| formula | symmetry | theory | result |
|---|---|---|---|
| NaIrSe2 | #166 | r2SCAN+rVV10 | unit cell volume (hexagonal axes, 12 atoms) 241.7 Å³; volume per atom 20.14 Å³ |
| ZrVGe | #139 | r²SCAN | volume of the unit cell (Z = 4) 205.6 Å³ |
| V2ZnN | #166 | PET-OMat-S (machine-learned potential) | cell volume V (hexagonal axes, Z = 3) 142.4 Å³ |
| ScIn4N5 | #8 | HSE06 | cell volume V 304.8 Å³; number of formula units Z 2 |
| CsW3Br3Cl4 | #146 | r²SCAN | unit-cell volume (hexagonal axes, 66 atoms) 2063 Å³ |
| La2O2NF | #2 | r²SCAN | cell volume (12 atoms) 201.7 Å³ |
| ScAg2Si2 | #139 | SevenNet-l3i5 (machine-learned potential) | unit cell volume (Z = 2) 179.1 Å³ |
| P4O10 (phosphoric anhydride) | #217 | r2SCAN+D4 | cell volume V 464.2 Å³; number of atoms in the cell 28 |